1. Sc2Ir3Si4 in Cmce: r²SCAN Sc 3d electron count per atom (filled states) 1.9, normalized first moment of the occupied Sc 3d projected density of states about E_F -2.45 eV, Ir 5d electron count per atom (filled states) 8.1, normalized first moment of the occupied Ir 5d projected density of states about E_F -3.74 eV, Si 3p electron count per atom (filled states) 2.9, normalized first moment of the occupied Si 3p projected density of states about E_F -4.39 eV
2. CuAl in P6/mmm, on the lattice of NiAl: r²SCAN lowest zone-center optical phonon frequency (negative if imaginary) 60.09 cm⁻¹
3. BaMnFeP2O8 in R3: PBEsol+DMFT (remark: not the ground state) largest local d moment surviving at long times in the paramagnet 4.842 μ_B, largest instantaneous d-shell moment m_inst 4.857 μ_B
4. MnAl2AsO8 in Cmmm: r2SCAN+U elastic constant C44 136 GPa, elastic constant C55 160 GPa, elastic constant C66 77.1 GPa
5. CdGe2O5 in P-1, at 300 K: r²SCAN median mean free path of heat-carrying phonons 14 nm, median group velocity v_g of the heat carriers 2.7 km s⁻¹, median phonon scattering time for heat-carrying modes 5.2 ps
6. Sr6SSe3Te2 in C2/m: PET-OMAD-S+D3(BJ) (machine-learned potential) average volume per atom 29.9 Å3/atom
7. La2MoO5 in I4/m: r2SCAN+U conduction-band effective mass 2.40 m₀
8. Sr2Pd6As5 in I4/mmm: r²SCAN calculated E_g 0.00 eV
9. C15H15BrN2O3 in P-1: r2SCAN + SOC hole-band spin splitting 0.00 meV, k-linear spin-splitting coefficient of the valence band 0.00 eV Å, SOC-induced conduction-band spin splitting 0.00 meV, conduction-band spin-splitting constant α 0.00 eV Å
10. Mn3AlAs3 in C2221: r2SCAN+rVV10 density 4.69 g cm⁻³, ΔE vs. competing phases 33 meV per atom, E_coh 3.76 eV per atom
11. ytterbium gallium garnet (Yb3Ga5O12): r²SCAN E_hull 0.0 meV per atom, E_coh 5.37 eV per atom, density 7.77 g cm⁻³, ΔH_f (incl. SOC) -2.669 eV per atom
12. Na2Ga3Sb3 in Pnma: r2SCAN + SOC hole-band spin splitting 0.00 meV, k-linear spin-splitting coefficient of the valence band 0.00 eV Å, SOC-induced conduction-band spin splitting 0.00 meV, conduction-band spin-splitting constant α 0.00 eV Å